2H-SiC was studied in SOGGA11-X, where its calculated bandgap equals 5.06 eV. In experiments on it, the band gap is 3.3 eV (2H).